At the DFT-PBE level, chromium sulfide chloride (F-43m) shows a unit-cell volume (Z = 16) of 1008 Å³.